{"compound": "half-Heusler MgPdSb", "space_group": "F-43m, #216", "method": "DFT (PBEsol)", "magnetic moment per atom [μB per atom]": 0.00}
{"compound": "Rb2UBr6", "space_group": "Fm-3m", "method": "DFT (PBEsol)", "magnetic moment per atom [μB per atom]": 0.22}
{"compound": "Ca2RuAg3O6", "space_group": "C2/m", "method": "optPBE-vdW", "magnetic moment per atom [μB per atom]": 0.24}
{"compound": "Ca3La2C10", "space_group": "Immm, #71", "method": "r2SCAN meta-GGA", "magnetic moment per atom [μB per atom]": 0.00}
{"compound": "La2VAlO6", "space_group": "P4/mmm, #123", "method": "LAK", "magnetic moment per atom [μB per atom]": 0.20}
{"compound": "Rb2BaOsO6", "space_group": "C2/m, #12", "method": "r2SCAN meta-GGA", "magnetic moment per atom [μB per atom]": 0.00}
{"compound": "Tl2MoBr5I", "space_group": "I4mm", "method": "DFT (PBEsol)", "magnetic moment per atom [μB per atom]": 0.22}
{"compound": "Ni5Pt2", "space_group": "P4/mmm, #123", "method": "r2SCAN meta-GGA", "magnetic moment per atom [μB per atom]": 0.70}
{"compound": "Lu2Sc2C3", "space_group": "I2_13, #199", "method": "r2SCAN meta-GGA", "magnetic moment per atom [μB per atom]": 0.00}
{"compound": "CaMgS2", "space_group": "R-3m", "method": "HSE06 hybrid DFT", "magnetic moment per atom [μB per atom]": 0.00}
{"compound": "BaRuCoO6", "space_group": "P-31m, #162", "method": "DFT (PBEsol)", "magnetic moment per atom [μB per atom]": 0.20}
{"compound": "La2MnO4", "space_group": "I4/mmm, #139", "method": "vdW-DF2", "remark": "not the ground state", "magnetic moment per atom [μB per atom]": 0.59}
{"compound": "La3Y13", "space_group": "Amm2, #38", "method": "r2SCAN meta-GGA", "magnetic moment per atom [μB per atom]": 0.00}
{"compound": "ZrTi4InGaC3", "space_group": "R3m, #160", "method": "r2SCAN meta-GGA", "magnetic moment per atom [μB per atom]": 0.00}
{"compound": "RbSc2Cl6", "space_group": "C2/m, #12", "method": "r2SCAN+rVV10", "magnetic moment per atom [μB per atom]": 0.00}
{"compound": "VAu2", "space_group": "Cmcm, #63", "system": "uniaxial strain ∥ [100]: -3%", "method": "HSE06 hybrid DFT", "remark": "doubtful", "magnetic moment per atom [μB per atom]": 0.00}